r²SCAN gives monoclinic Zr3Be2B4 in No. 12 a mean Bader charge on zirconium atoms of 1.63 e, a mean Bader charge on beryllium atoms of 1.21 e and a mean Bader charge on boron atoms of -1.83 e.
r²SCAN predicts that ScFeRuP2 in I-4m2 has a mean Bader charge on scandium atoms of 1.63 e, a mean Bader charge on iron atoms of 0.10 e, a mean Bader charge on ruthenium atoms of -0.45 e and a mean Bader charge on phosphorus atoms of -0.64 e.
r²SCAN predicts that tetragonal Y2Co4GaGe3 in No. 115 has a mean Bader charge on yttrium atoms of 1.74 e, a mean Bader charge on cobalt atoms of -0.44 e, a mean Bader charge on gallium atoms of -0.04 e and a mean Bader charge on germanium atoms of -0.57 e.
r²SCAN predicts that Rb2BiMoO4(PO4) in Ibca has a mean Bader charge on rubidium atoms of 0.90 e, a mean Bader charge on bismuth atoms of 2.15 e, a mean Bader charge on molybdenum atoms of 2.69 e, a mean Bader charge on phosphorus atoms of 3.86 e and a mean Bader charge on oxygen atoms of -1.31 e.
r²SCAN gives BaBiO2I in Cmcm a mean Bader charge on barium atoms of 1.57 e, a mean Bader charge on bismuth atoms of 1.78 e, a mean Bader charge on oxygen atoms of -1.29 e and a mean Bader charge on iodine atoms of -0.76 e.
r2SCAN+U predicts that triclinic Na2CeNpCl8 in No. 2 has a mean Bader charge on sodium atoms of 0.89 e, a mean Bader charge on cerium atoms of 2.11 e, a mean Bader charge on neptunium atoms of 2.13 e and a mean Bader charge on chlorine atoms of -0.75 e.
r²SCAN gives NiIrZnSn in F-43m a mean Bader charge on nickel atoms of -0.07 e, a mean Bader charge on iridium atoms of -1.21 e, a mean Bader charge on zinc atoms of 0.51 e and a mean Bader charge on tin atoms of 0.77 e.
r²SCAN predicts that tetragonal TmRh2Ge2 in No. 139 has a mean Bader charge on thulium atoms of 1.72 e, a mean Bader charge on rhodium atoms of -0.70 e and a mean Bader charge on germanium atoms of -0.16 e.
r2SCAN+rVV10 gives monoclinic LaTl5Po4 in No. 12 a mean Bader charge on lanthanum atoms of 1.64 e, a mean Bader charge on thallium atoms of 0.32 e and a mean Bader charge on polonium atoms of -0.81 e.
r2SCAN+U+rVV10 gives monoclinic CsRb2Cu2Cl6 in No. 12 a mean Bader charge on cesium atoms of 0.87 e, a mean Bader charge on rubidium atoms of 0.87 e, a mean Bader charge on copper atoms of 0.79 e and a mean Bader charge on chlorine atoms of -0.70 e.
r2SCAN+rVV10 gives trigonal V2MoSe4S2 in No. 156 a mean Bader charge on vanadium atoms of 1.34 e, a mean Bader charge on molybdenum atoms of 1.35 e, a mean Bader charge on selenium atoms of -0.67 e and a mean Bader charge on sulfur atoms of -0.68 e.
r²SCAN gives orthorhombic Au2Zn2Al in No. 59 a mean Bader charge on gold atoms of -1.40 e, a mean Bader charge on zinc atoms of 0.50 e and a mean Bader charge on aluminum atoms of 1.81 e.
r²SCAN gives hexagonal La2RuIr3 in No. 194 a mean Bader charge on lanthanum atoms of 1.43 e, a mean Bader charge on ruthenium atoms of -0.26 e and a mean Bader charge on iridium atoms of -0.86 e.
r²SCAN predicts that monoclinic Sc5Se7 in No. 12 has a mean Bader charge on scandium atoms of 1.77 e and a mean Bader charge on selenium atoms of -1.26 e.
r²SCAN gives YbAs in Fm-3m a mean Bader charge on ytterbium atoms of 1.60 e and a mean Bader charge on arsenic atoms of -1.60 e.
r²SCAN predicts that WRh8 in I4/mmm has a mean Bader charge on tungsten atoms of 1.22 e and a mean Bader charge on rhodium atoms of -0.15 e.
r²SCAN gives cubic Ba2CaRhO6 in No. 225 a mean Bader charge on barium atoms of 1.60 e, a mean Bader charge on calcium atoms of 1.56 e, a mean Bader charge on rhodium atoms of 2.02 e and a mean Bader charge on oxygen atoms of -1.13 e.
r2SCAN+U predicts that monoclinic SrMoF5 in No. 15 has a mean Bader charge on strontium atoms of 1.75 e, a mean Bader charge on molybdenum atoms of 2.19 e and a mean Bader charge on fluorine atoms of -0.79 e.
r²SCAN predicts that monoclinic Mg2AuGa in No. 11 has a mean Bader charge on magnesium atoms of 1.56 e, a mean Bader charge on gold atoms of -2.23 e and a mean Bader charge on gallium atoms of -0.89 e.
r2SCAN+rVV10 gives hexagonal AgBi in No. 194 a mean Bader charge on silver atoms of -0.17 e and a mean Bader charge on bismuth atoms of 0.17 e.
r²SCAN gives Ba2LaVO6 in Fm-3m a mean Bader charge on barium atoms of 1.59 e, a mean Bader charge on lanthanum atoms of 2.05 e, a mean Bader charge on vanadium atoms of 2.41 e and a mean Bader charge on oxygen atoms of -1.27 e.
r²SCAN gives hexagonal ZnGa15 in No. 187 a mean Bader charge on zinc atoms of 0.03 e and a mean Bader charge on gallium atoms of 0.00 e.
r²SCAN gives orthorhombic Pt3Ge in No. 63 a mean Bader charge on platinum atoms of -0.28 e and a mean Bader charge on germanium atoms of 0.83 e.
r²SCAN predicts that monoclinic Tm2S3 in No. 11 has a mean Bader charge on thulium atoms of 1.99 e and a mean Bader charge on sulfur atoms of -1.33 e.